Simulation summary

At the AFQMC on cohesion (with the RPA's size correction) level, Li2BaGeSe4 (space group I-42m) shows an AFQMC cohesive energy of 3.803 eV/atom and a proportion of the cohesion energy arising from correlation effects of 36 %.
At the AFQMC on cohesion (with the RPA's size correction) level, Al2GeSe (space group I-42d) shows an AFQMC cohesive energy of 3.901 eV/atom and a proportion of the cohesion energy arising from correlation effects of 39 %.